[isotropic Eliashberg theory in r²SCAN] orthorhombic AcZn₂ (Imma, no. 74): r2SCAN superconducting transition temperature from isotropic Eliashberg theory = 6.3 K
[isotropic Eliashberg theory in r²SCAN] orthorhombic PtAu₃Ga₂ (Cmc2₁, no. 36): r2SCAN superconducting transition temperature from isotropic Eliashberg theory = 1.0 K